Computed values

formula & space group & system & theory & gap in the paramagnetic DMFT spectral function [eV] & DMFT mass enhancement & coefficient of the T-linear electronic heat capacity per formula unit in DMFT [mJ/(mol K²)] & largest long-lived local moment along one axis in paramagnetic DMFT [μ_B] & largest unscreened (instantaneous) local moment along one axis within DMFT [μ_B] \\
\hline
monoclinic Fe2GeSi & P21 & double counting: fixed, bands: pbesol, kelvin: 600 & PBEsol+DMFT at 600 K with a fixed double counting, paramagnetic & 0.0 & 1.81 & 20.9 & 0.59 & 1.76 \\